HSE06 on a learned potential's paths gives Al migration by the interstitial mechanism in GaAl3As4 [P-43m] (charge: 3, path: the easiest) a migration barrier of 1.15 eV.
DFT (r2SCAN) gives Nb-vacancy-assisted migration of Nb-site Pd in bcc Nb a migration barrier (in all three dimensions) of 1.17 eV, a top of the highest hop in which the guest moves of 1.17 eV, an activation energy of diffusion of 3.75 eV, a vacancy formation energy of 2.82 eV and a solute-vacancy binding energy (positive if they attract) of 0.24 eV.
hybrid DFT (HSE06) predicts that Ni migration by the interstitial mechanism in Al2O3 (θ-phase, charge 0) (remark: this method missed its lab check) has a migration barrier (along [0 1 0]) of 0.49 eV.
HSE06 on a learned potential's paths gives Ba interstitial migration in melilite-type CoBa2Ge2O7 (ion charge: 2, path: the easiest) a migration barrier of 0.77 eV.
HSE06 on a learned potential's paths gives Va_{O} migration in YAP (AlYO3) (ion charge: -2, path: the easiest) a migration barrier of 0.56 eV.
r²SCAN+rVV10 on a learned potential's paths gives Va_{Cd} migration in cubic CdTe (ion charge: 2, path: the easiest) a migration barrier of 0.97 eV.
r²SCAN on a learned potential's paths gives Cl migration by the vacancy mechanism in CaBiO2Cl [P21/m] (charge: -1, path: the easiest) a migration barrier of 0.24 eV.
RPA+ on HSE06's orbitals gives Sn-vacancy-assisted migration of Sn-site La in rutile SnO2 (-5 charge state) (remark: The guest and the vacancy have formal charges of one sign, so they may repel, and be kept together only by the definition; this method missed its lab check) a migration barrier (along [0 0 1]) of 3.62 eV.
DFT (r2SCAN) predicts that Ru-vacancy-assisted migration of Ru-site Pt in hcp Ru has a migration barrier (within the (0 0 1) plane) of 2.49 eV, a top of the highest hop in which the guest moves of 2.39 eV, a upper bound on the migration barrier (in all three dimensions) of 2.42 eV, an activation energy of diffusion of 5.10 eV, a vacancy formation energy of 2.89 eV and a solute-vacancy binding energy (positive if they attract) of 0.28 eV.
RPA+ on r²SCAN's orbitals gives Va_{Br} migration in CsCl-type CsBr (+1 charge state) (remark: not checked against measurements) a migration barrier (one hop, over the shortest distance, 4.33 Å) of 0.35 eV.
RPA+ on HSE06's orbitals gives Sn interstitial migration in wurtzite AlN (neutral) (remark: r2SCAN's barrier changed by +0.33 eV from the smaller supercell to the larger, so it may not be converged in the cell's size; r2SCAN's value in the smaller cell, where this and the later corrections are taken, differs from the larger cell's by 0.35 eV; this method missed its lab check) a migration barrier (within the (0 0 1) plane) of 1.42 eV.
hybrid DFT (HSE06) predicts that Al interstitial migration in bulk 2H-WS2 (+1 charge state) (remark: r2SCAN's barrier changed by -0.12 eV from the smaller supercell to the larger, so it may not be converged in the cell's size) has a migration barrier (within the (0 0 1) plane) of 1.39 eV.
HSE06 on a learned potential's paths gives Va_{Ca} migration in Al2Ca3P4 [#15] (ion charge: 2, path: the easiest) a migration barrier of 0.94 eV.
hybrid DFT (HSE06) predicts that Sb interstitial migration in zincblende AlAs (+1 charge state) has a migration barrier (in all three dimensions) of 1.02 eV.
HSE06 on a learned potential's paths predicts that Va_{Ga} migration in Ga4As3P [#215] (ion charge: 3, path: the easiest) has a migration barrier of 1.92 eV.
hybrid DFT (HSE06) gives La-vacancy-assisted migration of La-site Ga in hexagonal La2O3 (-3 charge state) a migration barrier (within the (0 0 1) plane) of 1.49 eV and a top of the highest hop in which the guest moves of 1.01 eV.